PET-OMat-S (machine-learned potential) predicts that Au4Al3 in I4/mmm has a lowest zone-centre optic mode frequency (negative when imaginary) of 30.88 cm⁻¹. r2SCAN+rVV10 gives RbLaMnS3 in Cmcm a CBM effective mass of 2.50 m_e.